Formula & Method & Remark & Volumetric mass density of the gate dielectric [g/cc] & Electronic contribution to the insulator's dielectric constant \\
\hline
amorphous Sc0.7B0.3O1.5 on 4H-SiC & r2SCAN & a learned potential made the glass & 2.96 & 3.35 \\
interface between GeSiO$_{4}$ and GaN & r2SCAN & a learned potential made the glass & 2.996 & 2.359 \\
interface between Zn$_{0.9}$Y$_{0.1}$O$_{1.05}$ and 4H-SiC & r2SCAN & a learned potential made the glass & 5.391 & 4.165 \\
interface between Al$_{0.7}$Zr$_{0.3}$O$_{1.41}$N$_{0.16}$ and GaN & r2SCAN & a learned potential made the glass & 3.727 & 3.406 \\
interface between La$_{0.7}$Si$_{0.3}$O$_{1.65}$ and 4H-SiC & r2SCAN & a learned potential made the glass & 5.31 & 3.63 \\
interface between Hf$_{0.2}$Si$_{0.8}$O$_{2}$ and 1L MoS$_{2}$ & r2SCAN & a learned potential made the glass; this method failed its lab check & 3.265 & 2.344 \\
interface between Si$_{0.8}$La$_{0.2}$O$_{1.9}$ and 1L MoTe$_{2}$ & r2SCAN & a learned potential made the glass; this method failed its lab check & 3.149 & 2.517 \\
interface between B$_{0.9}$Si$_{0.1}$O$_{1.55}$ and 4H-SiC & r2SCAN & a learned potential made the glass & 1.567 & 1.916 \\
interface between Mg$_{2}$Ta$_{2}$O$_{7}$ and GaN & r2SCAN & a learned potential made the glass & 5.993 & 3.487 \\
interface between Ge$_{0.9}$Ga$_{0.1}$O$_{1.95}$ and 4H-SiC & r2SCAN & a learned potential made the glass & 3.535 & 2.541 \\
amorphous Tm0.5Zn0.5O0.91N0.23 on 4H-SiC & r2SCAN & a learned potential made the glass & 7.734 & 4.471 \\
interface between Ho$_{0.7}$Ta$_{0.3}$O$_{1.8}$ and 4H-SiC & r2SCAN & a learned potential made the glass & 8.440 & 3.940 \\